DFT results

compound  symmetry  system  method  remark  result
tetragonal CdP<sub>2</sub>  -  nitrogen-for-phosphorus substitution, 8b site (0.02, 0.02, 0.63)  DFT-HSE06  -  (+/0) CTL above the VBM 0.06 eV; (+/0) CTL below the CBM 2.09 eV
strontium nickel cobalt fluoride (SrNiCoF<sub>6</sub>)  No. 163  -  r2SCAN+U  -  elastic stiffness C11 118 GPa; elastic stiffness C12 67.1 GPa; elastic stiffness C13 62.0 GPa; elastic stiffness C33 87.5 GPa; elastic stiffness C44 40.4 GPa; elastic stiffness C15 12.0 GPa
orthorhombic Si<sub>2</sub>N<sub>2</sub>O(010)/fcc Ni(111)  -  -  r2SCAN+rVV10  this method missed its lab check  bulk-crystal DC dielectric constant of the film material in the thickness direction 6.12; surface-normal component of the film material's bulk electronic dielectric tensor 3.27
calcium palladium silicide (CaPdSi<sub>2</sub>)  No. 71  -  DFT-r2SCAN  -  C<sub>abs</sub>/V of a small sphere in water (400–700 nm) 17 μm²/μm³; C<sub>abs</sub>/V of a small sphere in water (700–1350 nm) 6.7 μm²/μm³
La2Cu2O5  Pbam  -1.2% biaxial strain in the (001) plane  DFT-PBEsol  -  density of states within about 0.4 eV of the Fermi energy 0.243 states/eV per atom; total energy per atom referenced to zero strain 2.820 meV/atom; mean in-plane normal stress in the tension-positive convention -3.237 GPa
terbium rhodium silicide (Tb<sub>2</sub>Rh<sub>3</sub>Si<sub>5</sub>)  No. 15  -  DFT-r2SCAN  -  elastic stiffness C11 241 GPa; elastic stiffness C12 142 GPa; elastic stiffness C13 103 GPa; elastic stiffness C22 251 GPa; elastic stiffness C23 104 GPa; elastic stiffness C33 238 GPa
sodium aluminum telluride (NaAlTe<sub>2</sub>)  No. 122  -  r2SCAN+rVV10  -  calculated band gap 2.83 eV
Sr<sub>2</sub>Mg<sub>5</sub>Zn<sub>4</sub> intermetallic  No. 12  -  DFT-r2SCAN  -  average Bader volume of Sr 22.9 Å^3; average Bader volume of Mg 14.1 Å^3; average Bader volume of Zn 39.7 Å^3
tungsten molybdenum selenide (WMoSe<sub>4</sub>)  No. 35  -  r2SCAN+rVV10  -  electric field gradient V<sub>zz</sub> at W -18.1 ×10²¹ V/m²; asymmetry parameter η of the W EFG tensor 0.01; electric field gradient V<sub>zz</sub> at Mo -6.64 ×10²¹ V/m²; asymmetry parameter η of the Mo EFG tensor 0.18; absolute value of eQV_zz/h at the molybdenum nucleus 3.53 MHz; max. NQR freq. (Mo) 1.05 MHz
Pt<sub>2</sub>AuZn<sub>5</sub> intermetallic  No. 139  -  DFT-r2SCAN  -  electron occupation of the 5d subshell per platinum atom 9.4; mean energy of the filled platinum 5d states measured from the Fermi level -3.47 eV; electron occupation of the 5d subshell per gold atom 9.8; mean energy of the filled gold 5d states measured from the Fermi level -5.29 eV; electron occupation of the 3d subshell per zinc atom 10; mean energy of the filled zinc 3d states measured from the Fermi level -7.75 eV
CaMg<sub>2</sub>Zn<sub>6</sub> intermetallic  No. 191  -  DFT-r2SCAN  -  interband part of Im ε(ω) at a photon energy of 0.5 eV 71; interband part of Im ε(ω) at a photon energy of 0.75 eV 65; interband part of Im ε(ω) at a photon energy of 1 eV 47; interband part of Im ε(ω) at a photon energy of 1.25 eV 46; interband part of Im ε(ω) at a photon energy of 1.5 eV 40; interband part of Im ε(ω) at a photon energy of 2 eV 18
cubic NaBr(100)/chalcopyrite CuAlTe<sub>2</sub>(110), lattice match 2  -  -  r2SCAN+rVV10  -  work of separation 0.254 J m⁻²; minimum atom–atom distance between film and substrate 2.49 Å; interface dipole Δ -1.67 eV
potassium iron selenide (KFe<sub>2</sub>Se<sub>3</sub>)  No. 63  -  DFT-r2SCAN  -  potassium phonon band centre 68 cm⁻¹; iron phonon band centre 205 cm⁻¹; selenium phonon band centre 133 cm⁻¹
C<sub>4</sub>H<sub>8</sub>F<sub>2</sub>O<sub>6</sub>Pb<sub>2</sub>S<sub>2</sub>  No. 15  -  r2SCAN + SOC  -  E<sub>g</sub> (r2SCAN+SOC) 4.44 eV
NiSi<sub>0.5</sub>Ge<sub>0.5</sub>(010)/Si<sub>0.5</sub>Ge<sub>0.5</sub>(001) interface with interstitial H  -  impurity sheet density 1.62×10¹⁴ cm⁻²  DFT-r2SCAN  another sort of site lies lower; a nearly equal site gives another shift; an idealized interface; this method failed its lab check  interstitial site energy in the bulk-like region of Si<sub>0.5</sub>Ge<sub>0.5</sub>, referenced to the main interfacial site 1.22 eV; energy on the Si site in the first atomic layer of NiSi<sub>0.5</sub>Ge<sub>0.5</sub> relative to the main interface site -0.25 eV; energy of an interstitial at the interface relative to the main interface site 0.00 eV; interstitial site energy in the bulk-like region of NiSi<sub>0.5</sub>Ge<sub>0.5</sub>, referenced to the main interfacial site 0.47 eV
Ag5Au  Cmmm  -  DFT-r2SCAN  -  bulk modulus K 111 GPa
magnesium silver fluoride (MgAgF<sub>4</sub>)  No. 14  (001) slab, 8.1 Å thin film  TASK  -  density of states within about 0.2 eV of the Fermi energy 0.750 states/eV per atom
lithium thallium nickel fluoride (Li<sub>2</sub>Tl<sub>2</sub>NiF<sub>6</sub>)  No. 166  -  r2SCAN+U shifted to the HSE06 gap  -  RI (long-wavelength limit) 1.73; electronic part of the relative permittivity (ε<sub>el</sub>) 2.99; 589 nm refractive index 1.76; Δn (long-wavelength limit) 0.031; birefringence (λ = 589 nm) 0.034; V-number 33
rubidium strontium osmium oxide (Rb<sub>2</sub>SrOs<sub>2</sub>O<sub>7</sub>)  No. 139  -  DFT-r2SCAN  -  hole effective mass in the ab plane 2.1 m₀
silver iron oxide (AgFeO<sub>2</sub>)  No. 166  temperature: 300  Boltzmann equation in PET-OMat, on a structure that the potential relaxed and DFT didn't  -  ratio of coherences' conductivity κ<sub>C</sub> to total lattice thermal conductivity at room temperature (Boltzmann equation, machine-learned force field) 0.71 %; 4-phonon scattering normalised by total scattering for heat-transporting modes at room temperature (phonon Boltzmann equation, MLFF) 16.2 %; MLIP-BTE mean free path Λ<sub>50</sub> at 50% thermal conductivity accumulation at room temperature 51.4 nm; a-axis lattice thermal conductivity at room temperature (BTE, machine-learned potential) 17.06 W/m-K; lattice thermal conductivity along the b axis at room temperature from the Boltzmann transport equation with a machine-learning potential 17.06 W/m-K; lattice thermal conductivity along [001] at room temperature obtained by solving the BTE with MLIP force constants 25.99 W/m-K
AuAl intermetallic  No. 62  zinc-for-aluminum substitution, 25% Zn doping  DFT-HSE06  -  density of states within about 0.4 eV of the Fermi energy 0.193 states/eV per atom
cadmium zinc oxide (Cd<sub>4</sub>ZnO<sub>5</sub>)  No. 79  -  r2SCAN shifted to the HSE06 gap  -  n<sub>o</sub>(589 nm) 2.41; refractive index n<sub>c</sub> at 589 nm 2.42
strontium arsenide (SrAs<sub>2</sub>)  No. 14  temperature: 300  PET-OMAD, anharmonic (SCPH), at 300 K, on a structure that the potential relaxed and DFT didn't  -  V(300 K) from SCPH with an ML potential 26.86 Å³/atom
BaSi4O9  P321  -  DFT-r2SCAN  -  vib. free energy (50 K) 97 meV/atom; vib. free energy (100 K) 96 meV/atom; vib. free energy (200 K) 90 meV/atom; vib. free energy (298 K) 79 meV/atom; vib. free energy (600 K) 14 meV/atom; vib. free energy (1000 K) -123 meV/atom
sodium lead neptunium bromide (NaPbNpBr<sub>6</sub>)  No. 163  -  r2SCAN+rVV10  -  average volume per atom 34.2 Å³/atom
monoclinic Gd<sub>2</sub>W<sub>3</sub>O<sub>12</sub>  -  300 K  DFT-r2SCAN  -  lattice thermal conductivity (κ<sub>l</sub>) along [100] 2.0 W/m-K; lattice thermal conductivity along [010] 1.9 W/m-K; κ<sub>lat</sub> (c axis) 1.8 W/m-K
TlThSe<sub>2</sub>Cl  No. 11  -  r2SCAN+rVV10  -  hole mass along the a-axis 0.41 m₀; b-axis hole effective mass 0.69 m₀
perovskite-type EuRh<sub>3</sub>B  -  -  DFT-r2SCAN  -  calculated band gap 0.00 eV
cesium magnesium chloride (CsMg<sub>2</sub>Cl<sub>5</sub>)  No. 5  -  r2SCAN0  -  calculated band gap 7.33 eV
La<sub>3</sub>Ru<sub>2</sub>Zn<sub>4</sub> intermetallic  No. 12  -  DFT-r2SCAN  -  shortest Zn–Zn bond length 2.49 Å; Ru–Zn nearest-neighbor distance 2.54 Å; La–Ru nearest-neighbor distance 2.96 Å
AgGaSiS4  I-4  Ho on Ag's site, in the growth that favours it most  r2SCAN with HSE06 band edges  -  formation energy at the VBM for charge state +2 -1.43 eV; formation energy at the VBM for charge state +1 0.97 eV; formation energy at the VBM for charge state 0 2.88 eV; formation energy at the VBM for charge state -1 6.25 eV; formation energy at the VBM for charge state -2 9.36 eV
Y<sub>2</sub>Ta<sub>2</sub>GeSi  No. 99  -  DFT-HSE06  -  calculated band gap 0.00 eV